trigonal Re2PuBa3N8 (space group P-3m1, trigonal) / r²SCAN shifted to the HSE06 gap / refractive index at 589 nm (across c): 2.92 / refractive index at 589 nm (along c): 2.97
cubic Mn3Zn2O8 (space group P4332, cubic), (110) surface / r²SCAN+U / surface ionization energy: 7.45 eV
Li3LaBi2 (space group P-3m1), at 300 K / DFT (r2SCAN) / frequency below which heat is carried (50%): 42 cm-1 / frequency below which heat is carried (90%): 73 cm-1
C3HI2NS (space group P21/c) / r²SCAN+rVV10 / nearest neighbours (C–H): 1.08 Å / nearest neighbours (C–N): 1.30 Å / nearest neighbours (C–C): 1.37 Å / nearest neighbours (C–S): 1.72 Å / nearest neighbours (C–I): 2.07 Å
monoclinic Mn2VO7P (space group Cm, monoclinic) / r²SCAN+U / magnetic moment: 0.91 μB per atom
Ta3C2P (space group P63/mmc) / DFT (r2SCAN) / interband ε2 (3 eV): 13 / interband ε2 (5 eV): 8.9
monoclinic Sn3Pt2MgBa2 (space group Cm, monoclinic) / DFT (r2SCAN) / elastic constant (C46): 2.5 GPa
AlGdO3 perovskite, substitutional Si impurity at the Al site (Si_Al), substitution level 1/8 / DFT (r2SCAN) / net spin moment of the cell: 55 μB / largest spin moment on one atom: 6.646 μB
a-ITZO (Zn:In:Sn = 70:17:13) / r²SCAN+rVV10 (remark: a learned potential made the glass) / density: 6.138 g/cm³ / Young's modulus: 112 GPa / mean coordination of the cations: 4.68 / mean bond length: 2.037 Å / formation energy: -1.65 eV/atom
monoclinic HfSrGe2O7 (space group C2, monoclinic) / DFT (r2SCAN) / calculated non-polar reference's band gap: 1.60 eV
rhombohedral CoMn3Ta2 (space group R-3m, rhombohedral) / DFT (r2SCAN) / unscreened plasma energy of free electrons: 3.34 eV / least unscreened plasma energy over polarisations: 3.15 eV / lowest plasmon: 20.38 eV / plasmonic quality −ε1/ε2 at 633 nm: 0.00 / sunlight absorbed by an opaque piece: 40 % / daylight through a 10 nm film: 16 %
HfFe4Al8 (space group I4/mmm) / DFT (r2SCAN) / mean on site force constant (Hf): 121 N/m / mean on site force constant (Fe): 191 N/m / mean on site force constant (Al): 146 N/m
monoclinic Pt2Ru3V4 (space group C2/m, monoclinic) / DFT (r2SCAN) / states at the Fermi level: 0.74 per eV per atom
trigonal Nb3TiC2P2 (space group P3m1, trigonal) / HSE03+SOC / calculated band gap: 0.00 eV
tetragonal GaTiMg2 (space group P4/mmm, tetragonal) / DFT (r2SCAN) / interband ε2 (3 eV): 12 / interband ε2 (5 eV): 11
tetragonal PdNi4La2P3 (space group P-4m2, tetragonal) / DFT (r2SCAN) / field gradient Vzz (La): -1.34 ×10²¹ V/m² / field gradient's asymmetry (La): 0.65 / quadrupole coupling size (La): 6.68 MHz / highest NQR line (La): 1.37 MHz